LaFe2Pb (P6_3/mmc) by MACE-MPA-0 (machine-learned potential) -> lowest zone-center optical phonon frequency (negative if imaginary) -63.44 cm-1
Sr6PdPt (Amm2) by r²SCAN+rVV10 -> formation energy -0.42 eV per atom
C4H8N2O3 (P21) by r²SCAN + spin-orbit coupling -> SOC-induced valence-band spin splitting 0.00 meV, spin-orbit-induced spin splitting in the conduction band 0.00 meV
MoAs2 (C2/m), +2% biaxial strain in the (010) plane by PET-MAD-S 1.6 (machine-learned potential) -> E(ε) − E(0) 10.25 meV per atom, average in-plane stress (tensile positive) 4.552 GPa